Simulation summary

Compound & Symmetry & Method & Remark & Result \\
\hline
intermetallic Sc9Ni2Pd & Immm, No. 71 & r2SCAN+rVV10 & - & volume of the conventional unit cell (24 atoms) 484.2 Å³ \\
intermetallic YAu4 & C2/m, No. 12 & DFT (PBEsol) & doubtful: it relaxed to a cell whose proportions differ from the given one's by over 8% & unit cell volume (Z = 2) 185.2 Å³ \\
Ga4As3P & Pmm2 & DFT (PBEsol) & - & volume of the conventional unit cell 176.0 Å³; number of formula units Z 1 \\
intermetallic IrNiFe2Ag3 & Cm, No. 8 & DFT (PBEsol) & - & unit cell volume 196.7 Å³; number of formula units Z 2 \\
YAl2B3N6 & P-6m2 & rVV10 & - & unit cell volume (Z = 1) 146.4 Å³ \\
SrGaGeH & P3m1, No. 156 & DFT (PBEsol) & - & volume of the conventional unit cell 74.36 Å³; number of formula units Z 1 \\
K4P3Cl3 & Cm, No. 8 & DFT (PBE) & - & unit cell volume 827.9 Å³; number of atoms in the cell 20 \\
thallium gallium selenide & P-6m2, No. 187 & PBE+D3(BJ) & - & unit-cell volume 220.9 Å³; number of formula units Z 2 \\
PrZnSbO & P4/nmm, No. 129 & r2SCAN meta-GGA & - & cell volume 169.4 Å³; number of atoms in the cell 8; volume per atom 21.17 Å³ \\
M'-lutetium orthotantalate & P2/c, No. 13 & PET-OMat-S+D3(BJ) (machine-learned potential) & - & unit-cell volume (12 atoms) 141.6 Å³ \\
thorium germanide Th2Ge & I4/mcm, No. 140 & PET-MAD-S 1.6 (machine-learned potential) & - & unit cell volume (Z = 4) 324.2 Å³ \\
mercury zinc sulfide HgZn3S4 & P3m1, No. 156 & HSE06 hybrid DFT & - & cell volume V 170.9 Å³; number of formula units Z 1; volume per atom 21.36 Å³ \\
tin arsenide Sn4As3 & R-3m, No. 166 & HSE06+D3 & - & cell volume V (hexagonal axes) 504.4 Å³; number of atoms in the cell 21 \\
scandium indium aluminum nitride ScInAlN3 & P3m1, No. 156 & DFT (PBE) & - & unit cell volume 65.93 Å³; number of atoms in the cell 6 \\
sulfurous anhydride & P42/mnm, No. 136 & r2SCAN+D3(BJ) & - & unit cell volume (6 atoms) 61.01 Å³; volume per atom 10.17 Å³ \\
Ba6In4O10TeSe & I4/mmm, No. 139 & DFT (PBEsol) & - & unit cell volume 832.8 Å³; number of atoms in the cell 44; volume per atom 18.93 Å³ \\